Computed values

[r2SCAN+D4] TaSiTeI7 (C2/m): conventional cell volume = 1593 Å³, number of atoms in the cell = 40
[DFT (LDA)] LaNiC₂ (Amm2, #38): cell volume V = 105.6 Å³, number of atoms in the cell = 8
[DFT (PBEsol)] MnFe₄Pt₂Ni (Pm, #6) (remark: doubtful: it relaxed to a cell whose proportions differ from the given one's by over 8%): conventional cell volume = 297.3 Å³, number of formula units Z = 3
[MACE-MPA-0 (machine-learned potential)] NbMnIrAl (F4̄3m, #216): unit cell volume = 231.7 Å³, number of formula units Z = 4
[DFT (r2SCAN)] rock-salt AgF (Fm-3m): unit cell volume = 118.9 Å³, number of formula units Z = 4
[DFT (PBEsol)] K2S5 (C2/m): cell volume V = 337.1 Å³, number of atoms in the cell = 14
[SevenNet-l3i5 (machine-learned potential)] inverse perovskite Ba₃PbO: unit cell volume (Z = 1) = 171.5 Å³
[GFN1-xTB (tight binding)] Ge₂Si₃ (R3̄m, #166): volume of the unit cell (hexagonal axes) = 683.5 Å³, number of formula units Z = 6